Calculated properties

Compound & Space group & Theory & Result \\
\hline
Al$_{4}$Zn$_{4}$Mg$_{3}$Cu$_{6}$Se$_{16}$ & #1 & DFT (r2SCAN) & unit cell volume (33 atoms) 735.2 Å³ \\
SrCd2Sb2 & P-3m1 & r2SCAN+rVV10 & unit cell volume 151.1 Å³; number of formula units Z 1 \\
YNaS$_{2}$ & #166 & r2SCAN+rVV10 & unit cell volume (hexagonal axes, 12 atoms) 267.8 Å³ \\
Sn$_{2}$Ru$_{3}$Sc & #164 & DFT (PBEsol) & unit cell volume 192.0 Å³; number of formula units Z 2 \\